Simulation summary

We ran DFT-PBEsol on TiO2(B) (No. 12) and found that its unit cell volume (Z = 8) is 283.9 Å³ and its volume per atom is 11.83 Å³.

When RbMnCl4 (Amm2) is calculated with r²SCAN+U+rVV10, the unit cell volume is 338.4 Å³ and the number of atoms in the cell is 12.

We ran MACE-MPA-0 (machine-learned potential) on TaOTe (Cmmm) and found that its unit cell volume (Z = 4) is 225.2 Å³.

We ran MACE-MPA-0 (machine-learned potential) on Ba3C (No. 193) and found that its unit cell volume is 366.5 Å³ and its number of atoms in the cell is 8.

When CrMnNi2As2 (No. 189) is calculated with PET-OMat-S (machine-learned potential), the unit cell volume is 239.9 Å³, the number of atoms in the cell is 18 and the volume per atom is 13.33 Å³.

We ran TM on AuO (No. 14) and found that its unit cell volume (8 atoms) is 114.5 Å³.

We ran DFT-r2SCAN on Ca2SiC2 (Ibam) and found that its unit cell volume (20 atoms) is 296.2 Å³.

We ran MACE-MPA-0+D3(BJ) (machine-learned potential) on Mg2HgSe3 (No. 9) and found that its unit cell volume (Z = 4) is 653.6 Å³ and its volume per atom is 27.23 Å³.